First-principles data

At the r²SCAN+SOC level, Al2Ca6Cd3Mg (I4mm) shows a unit-cell volume of 660.0 Å³ and a number of formula units Z of 2.
At the r²SCAN level, Al2Pt2Sr (I4/mmm) shows a cell volume of 198.2 Å³ and a number of formula units Z of 2.
According to r²SCAN, K2O4Sr (P63/mmc) has a conventional cell volume (Z = 2) of 222.5 Å³.
At the r²SCAN+rVV10 level, galena (lead sulphide) (Fm-3m) shows a cell volume V (8 atoms) of 208.7 Å³.
At the HSE06 level, LiO4RhSn (Imma) shows a volume of the conventional unit cell of 324.5 Å³ and a number of atoms in the cell of 28.
According to r²SCAN, Cu2CdGeSe2S2 (Pmn21) has a volume of the unit cell (16 atoms) of 341.6 Å³.
According to r²SCAN, PtRh4Ta5 (P4/mmm) has a unit cell volume (Z = 1) of 157.1 Å³ and a volume per atom of 15.71 Å³.
At the PET-OMat-S (machine-learned potential) level, Co12GaGe2Nb8Si (P3m1) shows a cell volume of 316.4 Å³ and a number of atoms in the cell of 24.
According to SevenNet-l3i5 (machine-learned potential), C4Hf3Si2W3 (P3m1) has a unit cell volume (Z = 1) of 160.4 Å³.
According to PBEsol, NbSiY (I4/mmm) has a unit cell volume of 240.4 Å³ and a number of formula units Z of 4.
According to r²SCAN+rVV10, CuGeLaTe3 (Cmcm) has a unit cell volume (Z = 4) of 646.1 Å³ and a volume per atom of 26.92 Å³.
At the r²SCAN level, InPt2Ti2 (P4/mbm) shows a volume of the conventional unit cell of 171.0 Å³ and a number of formula units Z of 2.
According to r²SCAN+D4, CeRh3 (Pm-3m) has a cell volume (Z = 1) of 64.84 Å³.
According to HSE06, Cu4Hg2SSi2Te7 (P1) has a volume of the unit cell of 435.4 Å³ and a number of atoms in the cell of 16.
According to PET-OMat-S (machine-learned potential), MoRuSi (F-43m) has a volume of the unit cell of 195.7 Å³ and a number of atoms in the cell of 12.
At the SCAN+rVV10 level, HgMg6Se6Te2Zn (Cm) shows a unit cell volume of 873.7 Å³ and a number of formula units Z of 2.